First-principles data

compound & symmetry & functional & result \\
\hline
ScFe5Al7 & Imm2 & r2SCAN & shear modulus of elasticity 87.5 GPa; E-modulus 214 GPa; ν 0.22; density 4.66 g/cm^3; bulk modulus under hydrostatic loading 128 GPa; Ranganathan–Ostoja-Starzewski anisotropy index 0.43 \\
CsH2TeCl8 & P-1 & r2SCAN+rVV10 & atomic volume 25.6 Å3/atom \\